DFT results

DFT-r2SCAN run on Ba-Au-Al compound BaAu4Al (space group C2/m, #12) finished: energy above hull (E_hull) = 85 meV/atom, cohesive energy Ec = 3.77 eV atom⁻¹, D(EF) = 0.30 per eV per atom, bare Sommerfeld coefficient = 4.20 mJ/(mol K²), ρ = 11.47 g/cc, formation enthalpy with spin-orbit coupling = -0.548 eV atom⁻¹